Computed values

CoRuSc4 (100) (space group I422), 6.3 Å thick by r²SCAN+rVV10 → surface energy 1.39 J/m2
TaHfSi (100) (space group P4/nmm), 9.5 Å thick by HISS (remark: doubtful: it includes the strain energy of another functional's geometry) → surface energy 2.82 J/m2
V4O7 (space group P-1), (112) surface by DFT-r2SCAN → surface energy 0.99 J/m2
K3Ge13Si4 (110) (space group Fd-3m) by DFT-r2SCAN → surface energy 0.50 J/m2